Compound, Space group, Theory, Result
TiHf2ZrS8, "C222, orthorhombic", DFT-LDA, volume of the unit cell (24 atoms) 495.2 Å³; volume per atom 20.63 Å³
CrZnAl2, I-4m2, WC, unit cell volume (Z = 2) 107.0 Å³
ZrHfSbAs, "P3m1, trigonal", DFT (PBEsol), unit cell volume 342.3 Å³; number of atoms in the cell 16
tantalum(IV) selenide, "Fmm2, orthorhombic", HSE06+D3(BJ), volume of the unit cell (12 atoms) 248.9 Å³
In2NAs, "P-4m2, tetragonal", PET-OMAD-S (machine-learned potential), conventional cell volume 84.89 Å³; number of atoms in the cell 4
Zr2HgN, Cmcm, HSE06 hybrid DFT, volume of the conventional unit cell 267.0 Å³; number of formula units Z 4
Ti2Th3SiO12, "C2/c, monoclinic", r2SCAN meta-GGA, cell volume 920.2 Å³; number of formula units Z 4
wurtzite tin monocarbide, -, SCAN, unit cell volume 64.58 Å³; number of atoms in the cell 4
NiLa, "Cmcm, orthorhombic", revPBE, cell volume V (Z = 4) 189.5 Å³
HfSiO4, Ima2, DFT (PBE), cell volume V (Z = 4) 610.9 Å³
CoNi4Cu3, P1, EAM (force field), unit cell volume (8 atoms) 90.15 Å³
Zr8C4S, "P-4m2, tetragonal", DFT (PBEsol), volume of the conventional unit cell 214.8 Å³; number of atoms in the cell 13
LiNaClI, "Cc, monoclinic", PET-OMat-S (machine-learned potential), unit cell volume 499.0 Å³; number of formula units Z 4
AgBSiO4, "I-4, tetragonal", MS-PBEl, cell volume (14 atoms) 161.1 Å³; volume per atom 11.51 Å³
MnMg6As2, "P-62m, hexagonal", PET-OMat-S (machine-learned potential), cell volume V 177.0 Å³; number of formula units Z 1
Ca2O3H2, "P-3m1, trigonal", r2SCAN meta-GGA, cell volume 83.93 Å³; number of atoms in the cell 7